Task: estimate the r2SCAN result for TiFe4Ga [F-43m].
Answer: hull distance 76 meV per atom, cohesive energy (E_coh) 4.49 eV atom⁻¹, total density of states (TDOS) at EF 0.45 per eV per atom, γ_bare 6.30 mJ/(mol K²) and density 7.39 g/cm^3

Q: What does r2SCAN give for MgIrCuIn [F-43m]?
A: The hull distance is 90 meV per atom, the cohesive energy (E_coh) is 4.00 eV atom⁻¹, the total density of states (TDOS) at EF is 0.39 per eV per atom, the γ_bare is 3.68 mJ/(mol K²), the density is 10.37 g/cm^3 and the formation enthalpy with spin-orbit coupling is -0.205 eV atom⁻¹.

Task: estimate the r2SCAN result for Eu2Pb [Pnma].
Answer: hull distance 0.0 meV per atom, cohesive energy (E_coh) 3.08 eV atom⁻¹, total density of states (TDOS) at EF 0.12 per eV per atom, γ_bare 0.84 mJ/(mol K²), density 8.29 g/cm^3 and formation enthalpy with spin-orbit coupling -0.703 eV atom⁻¹

Q: What does r2SCAN give for Nb6Ir7Al16 [Fm-3m]?
A: The hull distance is 0.0 meV per atom, the cohesive energy (E_coh) is 5.83 eV atom⁻¹, the total density of states (TDOS) at EF is 0.40 per eV per atom, the γ_bare is 27.3 mJ/(mol K²), the density is 8.81 g/cm^3 and the formation enthalpy with spin-orbit coupling is -0.798 eV atom⁻¹.

Task: estimate the r2SCAN result for AgTeF6 [Fm-3m].
Answer: hull distance 94 meV per atom, cohesive energy (E_coh) 3.17 eV atom⁻¹, total density of states (TDOS) at EF 0.18 per eV per atom, γ_bare 3.36 mJ/(mol K²), density 3.65 g/cm^3 and formation enthalpy with spin-orbit coupling -1.855 eV atom⁻¹

Task: estimate the r2SCAN result for Sc6Pd5Ag [Immm].
Answer: hull distance 5 meV per atom, cohesive energy (E_coh) 4.76 eV atom⁻¹, total density of states (TDOS) at EF 0.66 per eV per atom, γ_bare 18.7 mJ/(mol K²) and density 6.92 g/cm^3

Q: What does r2SCAN give for HfIrPdZn [I-4m2]?
A: The hull distance is 54 meV per atom, the cohesive energy (E_coh) is 5.54 eV atom⁻¹, the total density of states (TDOS) at EF is 0.27 per eV per atom, the γ_bare is 2.52 mJ/(mol K²), the density is 14.43 g/cm^3 and the formation enthalpy with spin-orbit coupling is -0.766 eV atom⁻¹.

Q: What does r2SCAN give for YScRh2 [P4/mmm]?
A: The hull distance is 27 meV per atom, the cohesive energy (E_coh) is 5.70 eV atom⁻¹, the total density of states (TDOS) at EF is 0.34 per eV per atom, the γ_bare is 3.20 mJ/(mol K²) and the density is 7.74 g/cm^3.

Q: What does r2SCAN give for YFeCuSi2 [I-4m2]?
A: The hull distance is 22 meV per atom, the cohesive energy (E_coh) is 4.99 eV atom⁻¹, the total density of states (TDOS) at EF is 0.41 per eV per atom, the γ_bare is 4.80 mJ/(mol K²) and the density is 5.64 g/cm^3.

Task: estimate the r2SCAN result for Nb2VW8 [C2/m].
Answer: hull distance 17 meV per atom, cohesive energy (E_coh) 7.44 eV atom⁻¹, total density of states (TDOS) at EF 0.39 per eV per atom, γ_bare 10.1 mJ/(mol K²), density 16.15 g/cm^3 and formation enthalpy with spin-orbit coupling -0.045 eV atom⁻¹

Task: estimate the r2SCAN result for BaSrAg3 [Cmcm].
Answer: hull distance 7 meV per atom, cohesive energy (E_coh) 2.77 eV atom⁻¹, total density of states (TDOS) at EF 0.47 per eV per atom, γ_bare 5.55 mJ/(mol K²) and density 5.95 g/cm^3

Task: estimate the r2SCAN result for Au3Sb2 [P-3m1].
Answer: hull distance 79 meV per atom, cohesive energy (E_coh) 3.03 eV atom⁻¹, total density of states (TDOS) at EF 0.47 per eV per atom, γ_bare 5.60 mJ/(mol K²), density 12.19 g/cm^3 and formation enthalpy with spin-orbit coupling 0.052 eV atom⁻¹

Task: estimate the r2SCAN result for PdAuSe2 [R-3m].
Answer: hull distance 86 meV per atom, cohesive energy (E_coh) 3.32 eV atom⁻¹, total density of states (TDOS) at EF 0.52 per eV per atom, γ_bare 4.88 mJ/(mol K²), density 8.26 g/cm^3 and formation enthalpy with spin-orbit coupling -0.163 eV atom⁻¹

Q: What does r2SCAN give for HoTiSi [P4/nmm]?
A: The hull distance is 0.0 meV per atom, the total density of states (TDOS) at EF is 0.41 per eV per atom, the γ_bare is 2.88 mJ/(mol K²), the density is 6.57 g/cm^3 and the total moment (4f moments not included) is 0.48 μB per formula unit.

Q: What does r2SCAN give for ordered SrPt2Ga1.5Al0.5 [P-4m2]?
A: The hull distance is 4 meV per atom, the cohesive energy (E_coh) is 4.81 eV atom⁻¹, the total density of states (TDOS) at EF is 0.54 per eV per atom, the γ_bare is 6.40 mJ/(mol K²), the density is 10.12 g/cm^3 and the formation enthalpy with spin-orbit coupling is -0.943 eV atom⁻¹.

Q: What does r2SCAN give for NiAuZn6 [C2/m]?
A: The hull distance is 88 meV per atom, the cohesive energy (E_coh) is 2.22 eV atom⁻¹, the total density of states (TDOS) at EF is 0.25 per eV per atom, the γ_bare is 4.64 mJ/(mol K²), the density is 9.56 g/cm^3 and the formation enthalpy with spin-orbit coupling is -0.110 eV atom⁻¹.